rVV10 gives BiAsSe3 [R3m] (at 1 GPa) a lowest optical phonon frequency at Γ (imaginary shown as negative) of 40.49 1/cm.
r2SCAN meta-GGA predicts that Cu2HgPbS4 [I-42m] (+1% biaxial strain in the (001) plane) has a lowest optical phonon frequency at Γ (imaginary shown as negative) of 45.07 1/cm.
DFT (PBEsol) gives Al<sub>7</sub>P<sub>2</sub>As<sub>3</sub>Sb<sub>2</sub> [R3m] a lowest optical phonon frequency at Γ (imaginary shown as negative) of 35.03 1/cm.
GFN1-xTB (tight binding) gives NiSi<sub>2</sub> [Fm-3m] a lowest optical phonon frequency at Γ (imaginary shown as negative) of 174.8 1/cm.
MACE-MPA-0 (machine-learned potential) gives Na<sub>2</sub>CdSnTe<sub>4</sub> [I-4] a lowest optical phonon frequency at Γ (imaginary shown as negative) of 30.23 1/cm.
SevenNet-0 (machine-learned potential) predicts that LaRhSi [P4/nmm] has a lowest optical phonon frequency at Γ (imaginary shown as negative) of 59.80 1/cm.
PET-MAD-S 1.6 (machine-learned potential) gives Ta4Pt5Pd [P4/mmm] a lowest optical phonon frequency at Γ (imaginary shown as negative) of 36.55 1/cm.
DFT (PBEsol) gives rock-salt SnSe (uniaxial [111] strain of -4.5%) a lowest optical phonon frequency at Γ (imaginary shown as negative) of 30.11 1/cm.
r2SCAN meta-GGA gives ScZnPO [R-3m] a lowest optical phonon frequency at Γ (imaginary shown as negative) of 98.57 1/cm.
vdW-DF2 predicts that BaNi<sub>3</sub>Ag<sub>2</sub> [P6/mmm] (using the BaPt<sub>3</sub>Ag<sub>2</sub> cell parameters) (remark: doubtful) has a lowest optical phonon frequency at Γ (imaginary shown as negative) of -97.61 1/cm.
PET-MAD-S 1.6 (machine-learned potential) predicts that Cu6Al2B [Fm-3m] has a lowest optical phonon frequency at Γ (imaginary shown as negative) of 117.2 1/cm.
DFT (PBEsol) gives Zr<sub>3</sub>Sc<sub>3</sub>Ru<sub>2</sub>Pd<sub>4</sub> [I4/mmm] (biaxially strained by +1.6% in the (110) plane) a lowest optical phonon frequency at Γ (imaginary shown as negative) of 69.07 1/cm.
PET-OMat-S (machine-learned potential) gives TaCoCu<sub>4</sub> [F-43m] (using the TaIrCu<sub>4</sub> cell parameters) a lowest optical phonon frequency at Γ (imaginary shown as negative) of 76.10 1/cm.
Stillinger-Weber (force field) gives CdHgZn<sub>2</sub>Se<sub>4</sub> [P3m1] (strained +2.25% in shear between [11-20] and [1-100]) a lowest optical phonon frequency at Γ (imaginary shown as negative) of 40.92 1/cm.
HSE06 hybrid DFT gives RhTeS<sub>2</sub> [C2/m] (biaxially strained by +1.6% in the (001) plane) a lowest optical phonon frequency at Γ (imaginary shown as negative) of 23.48 1/cm.
N12 predicts that Cu<sub>2</sub>InGaTe<sub>4</sub> [I-42m] (biaxially strained by +1.5% in the (001) plane, cell otherwise fixed) has a lowest optical phonon frequency at Γ (imaginary shown as negative) of 53.76 1/cm.
DFT (PBEsol) predicts that BaCu<sub>2</sub>GeS<sub>4</sub> [P3<sub>1</sub>21] (biaxially strained by +0.8% in the (0001) plane) has a lowest optical phonon frequency at Γ (imaginary shown as negative) of 46.87 1/cm.
MACE-MPA-0 (machine-learned potential) gives Al<sub>3</sub>RhGa<sub>2</sub> [Immm] a lowest optical phonon frequency at Γ (imaginary shown as negative) of 52.58 1/cm.
PET-OMat-S (machine-learned potential) predicts that CrMoIr8 [P4/m] has a lowest optical phonon frequency at Γ (imaginary shown as negative) of 106.1 1/cm.
MACE-MPA-0 (machine-learned potential) gives Cu2Sb-type MnAlGe (biaxially strained by -2% in the (110) plane) a lowest optical phonon frequency at Γ (imaginary shown as negative) of 126.8 1/cm.
r2SCAN meta-GGA gives VRh [Cmmm] (+0.8% uniaxial strain along [001]) a lowest optical phonon frequency at Γ (imaginary shown as negative) of 141.9 1/cm.
r2SCAN meta-GGA predicts that Ca<sub>2</sub>HfSnO<sub>6</sub> [C2/m] has a lowest optical phonon frequency at Γ (imaginary shown as negative) of 71.62 1/cm, a direction-averaged optical dielectric constant of 3.919 and a static refractive index n(0) averaged over directions of 1.980.
HSE06 hybrid DFT gives TiNbAu [P4/nmm] (at 8 GPa) a lowest optical phonon frequency at Γ (imaginary shown as negative) of 92.54 1/cm.
rigid-ion Morse (force field) gives BaSr<sub>3</sub>O<sub>4</sub> [Pm-3m] (biaxially strained by +1% in the (001) plane) a lowest optical phonon frequency at Γ (imaginary shown as negative) of 77.71 1/cm.
HSE06 hybrid DFT gives chalcostibite CuSbS<sub>2</sub> a lowest optical phonon frequency at Γ (imaginary shown as negative) of 33.90 1/cm.
PET-MAD-S 1.6 (machine-learned potential) gives RbNaBe<sub>2</sub>P<sub>2</sub> [P4mm] a lowest optical phonon frequency at Γ (imaginary shown as negative) of 88.59 1/cm.
DFT (PBEsol) predicts that MoSiGe [P3212] (+0.75% biaxial strain in the (0001) plane) has a lowest optical phonon frequency at Γ (imaginary shown as negative) of 147.7 1/cm.
DFT (PBEsol) gives theta-Al<sub>2</sub>O<sub>3</sub> (-1.5% [010] uniaxial strain, lateral dimensions fixed) a lowest optical phonon frequency at Γ (imaginary shown as negative) of 181.8 1/cm, a direction-averaged optical dielectric constant of 3.195 and a static refractive index n(0) averaged over directions of 1.787. As measured, unstrained Al2O3 (phase not stated) has an electronic permittivity of 3.1 (square of refractive index). As measured, unstrained Al2O3 (sapphire, R-3c) has a refractive index of 1.755 (at 1000 nm).
MACE-MPA-0 (machine-learned potential) predicts that V<sub>5</sub>Fe [P4/mmm] (using the Ta<sub>5</sub>Fe cell parameters) has a lowest optical phonon frequency at Γ (imaginary shown as negative) of 48.18 1/cm.
DFT (PBEsol) predicts that CaCu<sub>2</sub>SiS<sub>4</sub> [I-42m] has a lowest optical phonon frequency at Γ (imaginary shown as negative) of 57.26 1/cm, a direction-averaged optical dielectric constant of 7.069, a static refractive index n(0) averaged over directions of 2.659 and a birefringence Δn (n<sub>e</sub> − n<sub>o</sub>) of -0.103.
HSE06 hybrid DFT gives VTiGe<sub>4</sub> [C2/m] a lowest optical phonon frequency at Γ (imaginary shown as negative) of 112.2 1/cm.
r2SCAN meta-GGA gives MoAs<sub>2</sub> [C2/m] (strained +2.25% in shear between [001] and [010]) a lowest optical phonon frequency at Γ (imaginary shown as negative) of 141.9 1/cm.